MnPd4In5 in No. 123 by GGA-PBEsol => volume of the unit cell (Z = 1) 171.0 Å³
2H-YCuO2 by MACE-MPA-0 (machine-learned potential) => unit-cell volume 127.0 Å³, number of formula units Z 2